BeMn3S4 (Cm) | SevenNet-0+D3(BJ) (machine-learned potential) (remark: doubtful) | unit cell volume 269.2 Å³ | number of formula units Z 2
HfZrGe2O8 (I-4m2) | DFT-PBE | unit cell volume 287.2 Å³ | number of formula units Z 2
GePH2 (C2) | DFT-r2SCAN | unit cell volume (Z = 8) 595.8 Å³ | volume per atom 18.62 Å³
C18H14N2S4 (P21/c) | HSE06+D3(BJ) | cell volume V 840.3 Å³ | number of formula units Z 2
Cs3Mg3VW3O16 (R3c) | r²SCAN+U | unit-cell volume (hexagonal axes) 2788 Å³ | number of formula units Z 6
MoSi2-type Au2Al (I4/mmm) | r²SCAN+SOC | cell volume V (Z = 2) 97.59 Å³ | volume per atom 16.26 Å³
Y8RuAl3 (P63mc) | DFT-r2SCAN | volume of the conventional unit cell (Z = 2) 633.8 Å³ | volume per atom 26.41 Å³
TiNbCu6 (Pmm2) | DFT-r2SCAN | volume of the conventional unit cell 103.2 Å³ | number of formula units Z 1
NbAlB4 (P6/mmm) | DFT-r2SCAN | unit cell volume 53.16 Å³ | number of atoms in the cell 6 | volume per atom 8.860 Å³
BaNb2O6 (Pbam) | DFT-r2SCAN | volume of the conventional unit cell (Z = 2) 250.2 Å³ | volume per atom 13.90 Å³
MgSi2B2 (P-3m1) | r²SCAN+rVV10 | unit cell volume 59.90 Å³ | number of formula units Z 1
ordered BaS0.5Te0.5 (R-3m) | DFT-r2SCAN | unit cell volume (hexagonal axes, 12 atoms) 458.4 Å³
MgSc2SiSe6 (R-3) | DFT-HSE06 | unit cell volume (hexagonal axes, Z = 3) 679.8 Å³ | volume per atom 22.66 Å³
Ta2Os4ZnSn (P4/mmm) | DFT-HSE06 | conventional cell volume (Z = 1) 123.2 Å³
ordered Si0.5Ge0.5 (Imm2) | DFT-PBEsol | volume of the conventional unit cell (12 atoms) 255.4 Å³
ordered Bi2S2.5Te0.5 (C2/m) | PET-OMat-S+D3(BJ) (machine-learned potential) | volume of the conventional unit cell (20 atoms) 539.5 Å³